Simulation summary

[r2SCAN] Ni3Fe (Pmmn, orthorhombic): elastic constant (C11) = 396 GPa, elastic constant (C12) = 113 GPa, elastic constant (C13) = 122 GPa, elastic constant (C22) = 347 GPa, elastic constant (C23) = 161 GPa, elastic constant (C33) = 352 GPa
[r2SCAN] Pt2Pd5Mn2 (P-1, triclinic): elastic constant (C24) = 18.2 GPa, elastic constant (C25) = 7.5 GPa, elastic constant (C26) = -4.5 GPa, elastic constant (C34) = -8.8 GPa, elastic constant (C35) = -23.3 GPa, elastic constant (C36) = -21.3 GPa
[r2SCAN] Sn12Ni4Y (Im-3, cubic): elastic constant (C11) = 144 GPa, elastic constant (C12) = 49.3 GPa, elastic constant (C44) = 20.6 GPa
[r²SCAN and HSE06] InGd3O6 (Cmc21, orthorhombic): elastic constant (C11) = 233 GPa, elastic constant (C12) = 80.9 GPa, elastic constant (C13) = 88.4 GPa, elastic constant (C22) = 218 GPa, elastic constant (C23) = 73.4 GPa, elastic constant (C33) = 297 GPa
[r2SCAN] Zr4HfO (C2/c, monoclinic): elastic constant (C11) = 218 GPa, elastic constant (C12) = 82.5 GPa, elastic constant (C13) = 74.2 GPa, elastic constant (C22) = 197 GPa, elastic constant (C23) = 96.3 GPa, elastic constant (C33) = 198 GPa
[r2SCAN] Al4Fe5 (I4/mmm, tetragonal): elastic constant (C11) = 196 GPa, elastic constant (C12) = 92.9 GPa, elastic constant (C13) = 128 GPa, elastic constant (C33) = 145 GPa, elastic constant (C44) = 133 GPa, elastic constant (C66) = 97.3 GPa
[r2SCAN] Hf4PS5 (C2/m, monoclinic): elastic constant (C11) = 194 GPa, elastic constant (C12) = 43.1 GPa, elastic constant (C13) = 21.7 GPa, elastic constant (C22) = 186 GPa, elastic constant (C23) = 63.3 GPa, elastic constant (C33) = 130 GPa
[r2SCAN] Sn3Ga3Sc2 (Pmmm, orthorhombic): elastic constant (C11) = 101 GPa, elastic constant (C12) = 60.3 GPa, elastic constant (C13) = 53.6 GPa, elastic constant (C22) = 90.7 GPa, elastic constant (C23) = 64.7 GPa, elastic constant (C33) = 94.2 GPa
[r²SCAN+U] W2Y2O7 (C2/m, monoclinic): elastic constant (C11) = 287 GPa, elastic constant (C12) = 128 GPa, elastic constant (C13) = 126 GPa, elastic constant (C22) = 326 GPa, elastic constant (C23) = 138 GPa, elastic constant (C33) = 359 GPa
[r²SCAN+rVV10] C10H6N2O2 (P-1, triclinic): elastic constant (C24) = 4.2 GPa, elastic constant (C25) = -6.3 GPa, elastic constant (C26) = 2.4 GPa, elastic constant (C34) = 5.5 GPa, elastic constant (C35) = -5.6 GPa, elastic constant (C36) = -1.6 GPa
[r2SCAN] Zn2Pd3 (P4/mmm, tetragonal): elastic constant (C11) = 237 GPa, elastic constant (C12) = 107 GPa, elastic constant (C13) = 150 GPa, elastic constant (C33) = 187 GPa, elastic constant (C44) = 88.9 GPa, elastic constant (C66) = 60.2 GPa
[r2SCAN] InAu4Pd (C2/m, monoclinic): elastic constant (C11) = 155 GPa, elastic constant (C12) = 125 GPa, elastic constant (C13) = 128 GPa, elastic constant (C22) = 169 GPa, elastic constant (C23) = 142 GPa, elastic constant (C33) = 180 GPa
[r²SCAN+rVV10] Ba2SrSb2 (P21/c): elastic constant (C46) = 3.1 GPa
[r2SCAN] Mo3WNb (C2/m, monoclinic): elastic constant (C46) = -3.2 GPa
[r²SCAN+rVV10] C24H27NO6 (P1, triclinic): elastic constant (C24) = -2.0 GPa, elastic constant (C25) = -0.5 GPa, elastic constant (C26) = -1.1 GPa, elastic constant (C34) = -4.8 GPa, elastic constant (C35) = 1.4 GPa, elastic constant (C36) = -3.7 GPa
[r²SCAN+U] Mn5Ti(PO4)6 (P1): elastic constant (C45) = 0.0 GPa, elastic constant (C46) = -10.5 GPa, elastic constant (C56) = -0.1 GPa
[r2SCAN] GaZnSr2N (P21/m, monoclinic): elastic constant (C46) = -0.4 GPa
[r2SCAN] PtIrTaTi (I-4m2, tetragonal): elastic constant (C11) = 325 GPa, elastic constant (C12) = 225 GPa, elastic constant (C13) = 182 GPa, elastic constant (C33) = 436 GPa, elastic constant (C44) = 130 GPa, elastic constant (C66) = 121 GPa
[r²SCAN+rVV10 and r²SCAN] SeS (C2): elastic constant (C11) = 34.9 GPa, elastic constant (C12) = 2.4 GPa, elastic constant (C13) = -1.0 GPa, elastic constant (C22) = 18.5 GPa, elastic constant (C23) = 16.3 GPa, elastic constant (C33) = 26.8 GPa
[r²SCAN+rVV10] Cu(SCN)2 (P-1): elastic constant (C45) = -0.8 GPa, elastic constant (C46) = 2.0 GPa, elastic constant (C56) = -1.3 GPa
[r2SCAN] LaYO4 (Cm, monoclinic): elastic constant (C44) = 67.1 GPa, elastic constant (C55) = 79.4 GPa, elastic constant (C66) = 63.9 GPa, elastic constant (C15) = -14.5 GPa, elastic constant (C25) = 10.2 GPa, elastic constant (C35) = 21.4 GPa
[r²SCAN+rVV10] C (Fmmm, orthorhombic) (remark: elastically unstable): elastic constant (C11) = 1095 GPa, elastic constant (C12) = 189 GPa, elastic constant (C13) = -2.1 GPa, elastic constant (C22) = 1098 GPa, elastic constant (C23) = -7.3 GPa, elastic constant (C33) = 41.1 GPa
[r2SCAN] Mg6IrCu5 (Cmmm): elastic constant (C11) = 169 GPa, elastic constant (C12) = 16.9 GPa, elastic constant (C13) = 77.4 GPa, elastic constant (C22) = 162 GPa, elastic constant (C23) = 76.8 GPa, elastic constant (C33) = 107 GPa
[r2SCAN] SrMg2InGe (I4mm): elastic constant (C11) = 82.4 GPa, elastic constant (C12) = 24.7 GPa, elastic constant (C13) = 24.5 GPa, elastic constant (C33) = 92.9 GPa, elastic constant (C44) = 40.6 GPa, elastic constant (C66) = 31.2 GPa